Simulation summary

Bi7Ta3O18(010) slab (space group P1)
functional: DFT-r2SCAN
surface energy: 0.76 J m⁻²

Zr3P (space group P42/n), (111) surface
functional: DFT-r2SCAN
surface energy: 1.87 J m⁻²

AlSiCN(0001) slab (space group P3m1)
functional: DFT-r2SCAN
remark: may be polar
surface energy: 3.62 J m⁻²

CaRu2Ge2 (space group I4/mmm), (103) surface, ending in Ru over Ge
functional: DFT-r2SCAN
surface energy: 1.44 J m⁻²

Ca3Au2Ga4(20-1) slab (space group C2/m), terminated by half a plane of Ca over Au
functional: DFT-r2SCAN
surface energy: 1.03 J m⁻²

CaMn2As2(10-12) slab (space group P-3m1)
functional: DFT-r2SCAN
surface energy: 0.98 J m⁻²

Ti2Ta2C3 (space group C2/m), (001) surface
functional: DFT-r2SCAN
surface energy: 2.39 J m⁻²

Sr10As2S7(010) slab (space group P2_1/c)
functional: DFT-r2SCAN
remark: may be polar
surface energy: 0.78 J m⁻²

NiAl3 (space group Pnma), (001) surface, 9.6 Å film
functional: BEEF-vdW
remark: doubtful: it includes the strain energy of another functional's geometry
surface energy: 1.47 J m⁻²

ordered ZnSiAs1.5P0.5(101) slab (space group C2)
functional: DFT-r2SCAN
surface energy: 0.85 J m⁻²

AlCr2Se4(111) slab (space group Fd-3m), terminated by half a plane of Cr over Al
functional: DFT-r2SCAN
surface energy: 0.57 J m⁻²

Mg3Y3IrPt2(10-10) slab (space group P-62m), 12.6 Å film
functional: DFT-r2SCAN
surface energy: 1.24 J m⁻²

Ba2Ti3Se8(110) slab (space group C2/m), 19.8 Å film
functional: DFT-PBEsol
surface energy: 0.25 J m⁻²

In2Ga (space group I4/mcm), (110) surface
functional: r2SCAN+rVV10
surface energy: 0.57 J m⁻²

TiCl3 (space group C2/c), (001) surface, ending in 3 Cl over 2 Ti, pattern: 2 of 2 that end so
functional: r2SCAN+U+rVV10
surface energy: 0.10 J m⁻²

CsLaIr4Ge2Si2(001) slab (space group P4mm)
functional: DFT-r2SCAN
surface energy: 0.31 J m⁻²